According to r2SCAN+rVV10, P63/mmc MoTe2(0001) on P42/mnm TiO2(100), fit 2 has a separation work of 0.301 J/m², a closest atomic contact across the interface of 3.30 Å and an interface dipole potential of -0.614 eV. According to r2SCAN with HSE06 band edges, an oxygen self-interstitial (O_i) in K2Ge(IO3)6 [R-3] has a transition level ε(+3/+2) measured down from the CBM of 3.91 eV, a transition level ε(+2/+1) measured down from the CBM of 3.50 eV, a transition level ε(+1/0) measured from the VBM of 1.56 eV and a donor ionization energy (+1/0) of 2.97 eV. According to r2SCAN, La2GaFeO6 [R-3] (remark: not the ground state) has a total magnetic moment per atom of 0.50 Bohr magnetons per atom. At the r2SCAN+U+rVV10 level, Mn3PtO8 [R-3m] shows a mh (∥ ab) of 2.4 m₀ and a c-axis hole mass mh,c of 2.8 m₀. At the r2SCAN level, La2Ga2Si [C2/m] shows an ε″ (interband, 0.5 eV) of 42, an ε″ (interband, 0.75 eV) of 32, an ε″ (interband, 1 eV) of 25, an ε″ (interband, 1.25 eV) of 22, an ε″ (interband, 1.5 eV) of 22 and an ε″ (interband, 2 eV) of 16. According to r2SCAN, GaAl5P4As2 [Cm] has a calculated maximum gap around the Fermi energy of 1.917 eV and a calculated energy gap between occupied and unoccupied states of 1.917 eV. At the r2SCAN level, Ba2Pt4GaSb3 [P-4m2] shows a Vzz at the Ba nucleus of -0.85 ×10²¹ V/m², a magnitude of e²qQ/h at the Ba site of 4.83 MHz, a highest Ba NQR frequency of 2.44 MHz, a Vzz at the Ga nucleus of -2.13 ×10²¹ V/m² and an asymmetry parameter η of the Ga EFG tensor of 0.00. At the r2SCAN+rVV10 level, Tl3CeDy2S6 [C2/m] (remark: 4f levels left out) shows a convex hull distance ΔE_hull of 4 meV atom⁻¹, a volumetric mass density of 6.65 g cm⁻³, a M_tot (excl. Dy 4f) of 0.00 μB per formula unit and a ΔEf with SOC of -1.696 eV/atom.